| formula | space group | functional | result |
|---|---|---|---|
| CsBa2SnS4Cl | P21/c | r2SCAN+D4 | cell volume (36 atoms) 1117 Å³; volume per atom 31.04 Å³ |
| In4Au | I4/mmm, #139 | SevenNet-l3i5 (machine-learned potential) | unit cell volume 254.1 Å³; number of formula units Z 2 |
| Sn2RbCsO3 | R-3m, #166 | hybrid DFT (HSE06) | unit cell volume (hexagonal axes) 535.2 Å³; number of formula units Z 3 |
| spinel Cu2GeO4 | I4_1/amd, #141 | r2SCAN+U | unit cell volume (Z = 4) 297.9 Å³ |
| TaHfSi3Ge | Cm, #8 | PET-OMat-S (machine-learned potential) | unit-cell volume 387.2 Å³; number of atoms in the cell 24 |
| MgCu2SiSeSTe2 | Cm, #8 | DFT (r2SCAN) | cell volume V (16 atoms) 379.3 Å³; volume per atom 23.71 Å³ |
| YNbO4 | P-4m2 | MACE-MPA-0+D3(BJ) (machine-learned potential) | conventional cell volume (Z = 1) 69.27 Å³ |
| Mg15BeSnSi15As24P8 | P1 | r2SCANh | volume of the unit cell 1444 Å³; number of formula units Z 1; volume per atom 22.57 Å³ |